Computed values

PBEsol gives Cu2PtTe6 in P-31m a volume of the conventional unit cell of 209.7 Å³ and a number of formula units Z of 1. r²SCAN predicts that InNi2Y2 in P4/mbm has a unit cell volume of 198.7 Å³ and a number of formula units Z of 2. r²SCAN predicts that AlIn3Mg8Ru4 in Imm2 has a unit-cell volume (32 atoms) of 603.2 Å³ and a volume per atom of 18.85 Å³. PBE predicts that AgAuMgSn in F-43m has a unit-cell volume of 322.0 Å³ and a number of formula units Z of 4. r2SCAN+U gives F4MnSn in P-1 a conventional cell volume of 175.1 Å³ and a number of atoms in the cell of 12. r²SCAN gives zinc-blende indium(III) antimonide in F-43m a volume of the conventional unit cell (Z = 4) of 281.8 Å³. MACE-MPA-0+D3(BJ) (machine-learned potential) gives Ag2C2N2OS in Pm (remark: doubtful: it relaxed to a cell whose proportions differ from the given one's by over 8%) a volume of the unit cell (8 atoms) of 135.6 Å³. HSE06 predicts that CrFeV4 in P4/mmm has a cell volume (Z = 1) of 72.33 Å³. r²SCAN predicts that SbY2Zn in Amm2 has a unit cell volume (8 atoms) of 203.2 Å³ and a volume per atom of 25.40 Å³. LDA predicts that Li2RuSb2 in Cmcm has a cell volume V (20 atoms) of 411.7 Å³ and a volume per atom of 20.59 Å³. PBEsol gives Al6As3Ga2N4Sb in Cm a volume of the unit cell (Z = 2) of 525.6 Å³ and a volume per atom of 16.43 Å³. r²SCAN gives HfTaSi in Fmmm a conventional cell volume of 424.8 Å³, a number of atoms in the cell of 24 and a volume per atom of 17.70 Å³. PET-OMat-S (machine-learned potential) predicts that Hf3NbSi8Ti4 in Pmm2 has a unit-cell volume of 257.6 Å³ and a number of formula units Z of 1. r²SCAN gives full-Heusler Fe2MnSi a cell volume of 170.7 Å³, a number of atoms in the cell of 16 and a volume per atom of 10.67 Å³. PET-OMat-S (machine-learned potential) gives ErKTe2 in R-3m a conventional cell volume (hexagonal axes, 12 atoms) of 427.8 Å³. r²SCAN gives Si3Ti2Y2 in R-3m a volume of the unit cell (hexagonal axes) of 454.9 Å³ and a number of atoms in the cell of 21. HSE06 predicts that FeNi3V2 in P4/mmm has a unit-cell volume of 69.36 Å³ and a number of formula units Z of 1. r²SCAN gives B2CrW3 in Fmm2 a unit-cell volume (Z = 4) of 281.0 Å³. r²SCAN predicts that Cr2Be3Ga in R-3m has a unit cell volume (hexagonal axes) of 195.7 Å³ and a number of atoms in the cell of 18. PBEsol predicts that Sn4Se5 in I4/m has a unit cell volume (Z = 2) of 480.6 Å³. PET-OMat-S (machine-learned potential) gives Co2NiSi6 in P-3m1 a conventional cell volume (Z = 1) of 116.0 Å³. HSE06 predicts that Ga3TiV2 in Cmmm has a unit cell volume of 171.2 Å³ and a number of formula units Z of 2. vdW-DF-cx predicts that zinc-blende tungsten mononitride has a unit-cell volume of 99.95 Å³ and a number of atoms in the cell of 8. SevenNet-l3i5 (machine-learned potential) predicts that BaTaO3 in P63/mmc has a unit-cell volume (20 atoms) of 298.8 Å³ and a volume per atom of 14.94 Å³.